{"compound": "MgCoO₂", "space_group": "No. 31", "method": "PBEsol", "remark": "not the ground state", "unit cell volume (8 atoms) [Å³]": 96.51}